Computed values

| Formula | Symmetry | Theory | Real dielectric function ε_1(633 nm) | ε″(633 nm) |
|---|---|---|---|---|
| Sr-Rh-Ga compound Sr2Rh2Ga | Immm | r²SCAN | 1.6 | 13 |
| Na-Mg-In compound Na4MgIn3 | P-4m2 | r²SCAN | -13 | 36 |
| BiReO4 (bismuth rhenium oxide) | Cmcm | r²SCAN | -2.9 | 6.1 |
| Ba2IrBiN (barium iridium bismuth nitride) | P4/mmm | r2SCAN+rVV10 | 1.5 | 5.2 |
| AsCu2P3Si2 | C2 | r²SCAN | 0.16 | 3.3 |
| La-Au-Zn compound La2Au3Zn2 | Cmcm | r²SCAN | -6.7 | 14 |
| Mg-Ni-Rh-Zn compound Mg2Ni2RhZn5 | P4/mbm | r²SCAN | -0.95 | 17 |
| Sr-Au-Ga compound Sr2Au5Ga2 | P4/mmm | r²SCAN | -8.4 | 10 |